{"compound": "Cu1 Ga4 In1 Se8", "space_group": "#111", "system": "(001) surface, top layer a half-occupied layer of Cu, then 2 Se, from the bulk band edges", "method": "HSE06", "surface ionization energy [eV]": 5.79}
{"compound": "2H-TaS2", "space_group": "P63/mmc", "method": "HSE06", "hole mass in the heaviest direction [m_e]": 5.8, "hole density of states mass [m_e]": 3.1, "effective density of valence states at 300 K [per cm³]": 1.3e+20}